Computed values

Compound  Symmetry  Theory  Calculated Eg^opt (G0W0+BSE) [eV]  Lowest G₀W₀-BSE excitation energy at Q = 0 [eV]  Calculated exciton binding energy included in the optical gap [eV]
Ba2CaP2  P21/c  G0W0 with the Bethe-Salpeter equation (from r²SCAN)  2.24  2.24  0.23